1. Co1 Fe1 (P6̄m2): PBE (remark: doubtful) volume of the unit cell 20.44 Å³, number of formula units Z 1
2. PbCuAsS3 (Pmn21): RPBE volume of the unit cell 618.0 Å³, number of formula units Z 4, volume per atom 25.75 Å³
3. As1 Ga1 In4 P4 (Imm2): MACE-MPA-0 (machine-learned potential) volume of the unit cell (20 atoms) 521.0 Å³
4. Y6Cu4AgAu (I4/mmm): PBEsol volume of the unit cell 502.8 Å³, number of formula units Z 2
5. Ag2 Pb1 S4 Zn1 (I4̄): r2SCAN volume of the unit cell 379.5 Å³, number of atoms in the cell 16
6. Al1 In2 O6 Sc1 (C2/m): HSE06 volume of the unit cell 220.6 Å³, number of atoms in the cell 20, volume per atom 11.03 Å³
7. Na1 O6 Rb1 Sb2 (C2/m): r2SCAN+rVV10 volume of the unit cell 338.4 Å³, number of formula units Z 2, volume per atom 16.92 Å³
8. La2Si2O7 (C2/m): r2SCAN volume of the unit cell 323.4 Å³, number of formula units Z 2
9. Li2ZrV2O5 (C2/m): r2SCAN volume of the unit cell (Z = 2) 192.0 Å³, volume per atom 9.600 Å³
10. H4 Pt1 Rb2 (I4/mmm): LDA volume of the unit cell 265.4 Å³, number of formula units Z 2
11. Cd1 Mg1 O7 V2 (C2): SevenNet-l3i5 (machine-learned potential) volume of the unit cell (22 atoms) 301.2 Å³, volume per atom 13.69 Å³
12. Hf1 N1 Zr2 (R3̄m): PET-OMat-S (machine-learned potential) volume of the unit cell (hexagonal axes, Z = 3) 216.3 Å³, volume per atom 18.02 Å³